DFT results

SnGeP4Te8 [C2/m] (on the lattice of SnGeAs4Te8) was studied in r2SCAN+rVV10, where its avg. NN distance rNN equals 2.765 Å and its mean bond length between the P site and its 6 nearest neighbours equals 2.885 Å.

Within r2SCAN+rVV10, CrTeS [P3m1, no. 156] is found to have an electronic density of states N(EF) with SO coupling of 0.37 per eV per atom.

YIr4Sn6 [I-42m] was studied in r2SCAN, where its principal EFG component Vzz at the Y site equals 10.8 ×10²¹ V/m² and its electric field gradient asymmetry η at the yttrium nucleus equals 0.00.

ScMnFe [Imma] was studied in r2SCAN, where its compression modulus equals 75 GPa.

Within r2SCAN with HSE06 band edges, Ti substituting for Ta in Ta3LaO9 [C2/m, no. 12] (site 4i at 0.42 0 0.26) is found to have an unpaired-electron count n_unp at a net charge of +2 of 1, an unpaired-electron count n_unp at a net charge of +1 of 0.00, an unpaired-electron count n_unp at a net charge of 0 of 1 and an unpaired-electron count n_unp at a net charge of -1 of 0.00.

Within r2SCAN with HSE06 band edges, an Al self-interstitial in Al2GaAs3 [Cc, no. 9] (remark: further charges may be stable) is found to have an unpaired-electron count n_unp at a net charge of +3 of 0.00, an unpaired-electron count n_unp at a net charge of +2 of 1 and an unpaired-electron count n_unp at a net charge of +1 of 0.00.

Within HSE06, the (110) surface of Hf2RhAu3 [P4mm] (7.4 Å film) is found to have a N(E) within ~0.2 eV of EF of 0.451 states/eV per atom.

Within r2SCAN+U, Co2As2O5 [P-1, no. 2] is found to have an effective mass of holes at 11° to the b-axis of 7.1 mₑ, a hole mass along an axis tilted 29° from [11−1] of 14 mₑ and a hole mass along an axis tilted 18° from [1−11] of 22 mₑ.